Computed values

Formula & Space group & System & Theory & Remark & Result \\
\hline
TlAuPuSe3 & Cmcm & - & r2SCAN+rVV10 & - & ΔE_f -0.96 eV/atom \\
ScGaCO & No. 166 & - & GGA-PBEsol & - & static ε_r 24.4 \\
Ca4ZrN4 & P-1 & - & r²SCAN & - & m_e* (6° from [1−10]) 0.39 m_e; m_e* (10° from [111]) 0.45 m_e; m_e* (8° from [11−1]) 0.64 m_e \\
Ba3In2O6 & No. 139 & vacant oxygen site, 8g (0, 0.5, 0.08), in the defect's most favourable growth limit & r2SCAN with HSE06 band edges & - & formation energy for E_F in the middle of the band gap -0.99 eV \\
Ni8Ir & No. 139 & (301) surface plane, top layer Ni8Ir, then Ni8Ir & r²SCAN & - & site-projected magnetic moment of the outermost Ni atoms 0.89 Bohr magnetons; site-projected magnetic moment of the outermost Ir atoms 0.85 Bohr magnetons \\
Cu2O (cuprous oxide) & No. 66 & (010) surface plane & r2SCAN+U+rVV10 & may be polar & γ_surf 0.94 J m⁻² \\
Rb2FeP2O6 & No. 12 & - & HSE & - & largest magnitude of the magnetisation integrated over one Fe-centred atomic sphere 3.50 Bohr magnetons \\
In7Ga8Al16IrO48 & P1 & - & HSE & - & calculated band gap in the presence of spin-orbit coupling 2.30 eV; mass density 4.94 g/cm^3; energy above the convex hull of competing phases 104 meV/atom \\
Ba2(Se2O5)(SeO3) & P-1 & - & HSE & - & calculated band gap 4.72 eV \\
Mg2TeSe & No. 8 & bromine atom occupying a selenium lattice site, 2a position with (x, y, z) = (0.93, 0, 0.29) & HSE & - & ε(+1/0) − E_v 2.95 eV; E_c − ε(+1/0) 0.06 eV; ε(0/-1) − E_v 3.01 eV; E_c − ε(0/-1) 0.00 eV \\
La2RhAgC & No. 123 & - & r²SCAN & - & average Bader volume of La 22.8 Å^3; average Bader volume of Rh 24.2 Å^3; average Bader volume of Ag 29.8 Å^3; average Bader volume of C 12.7 Å^3 \\
BaBi(PO4)2 & No. 147 & - & r²SCAN & - & E(VB) − E(VB−1) in the spin channel of the valence-band maximum 0.79 eV \\